DFT results

Within HSE06 hybrid DFT, LiNbAs2O7 (P1, no. 1) is found to have a calculated direct gap Eg^dir of 4.33 eV and a calculated energy gap including spin-orbit interaction of 4.29 eV.